Calculated properties

Formula & Space group & Theory & Result \\
\hline
Sn2GeSi & I-42d & DFT (r2SCAN) & volume of the conventional unit cell 447.2 Å³; number of formula units Z 4 \\
CV2 & Pbcn & SevenNet-l3i5 (machine-learned potential) & volume of the unit cell (Z = 4) 131.6 Å³ \\
Ga5N4Sb & I-4m2, No. 119 & DFT-PBEsol & unit-cell volume (20 atoms) 286.8 Å³ \\
NaHgIn & P-6m2, No. 187 & DFT (r2SCAN) & unit cell volume 74.55 Å³; number of formula units Z 1 \\
LiIn4Al3As6Te2 & P-4, No. 81 & r²SCAN+rVV10 & volume of the unit cell 858.6 Å³; number of formula units Z 2 \\
Li3Y6Al2In & Immm, No. 71 & DFT-PBEsol & unit cell volume (24 atoms) 576.7 Å³ \\
InGaPSb & I-4m2 & PET-OMAD-S (machine-learned potential) & volume of the unit cell 858.5 Å³; number of formula units Z 8 \\
InAlO3 & R3c, No. 161 & hybrid DFT (HSE06) & unit-cell volume (hexagonal axes) 304.8 Å³; number of atoms in the cell 30 \\
SnSi7C2Ge6 & R3m, No. 160 & BEEF-vdW & volume of the unit cell (hexagonal axes) 954.9 Å³; number of formula units Z 3; volume per atom 19.89 Å³ \\
Ti2Cu3Ag & P-6m2, No. 187 & HISS & conventional cell volume 85.12 Å³; number of atoms in the cell 6; volume per atom 14.19 Å³ \\
ZnCd4S4Se & P1, No. 1 & Stillinger-Weber (force field) & unit-cell volume 243.6 Å³; number of atoms in the cell 10 \\
ScIn2Ga3Al6P12 & P1, No. 1 & GFN1-xTB (tight binding) & unit cell volume 532.6 Å³; number of formula units Z 1; volume per atom 22.19 Å³ \\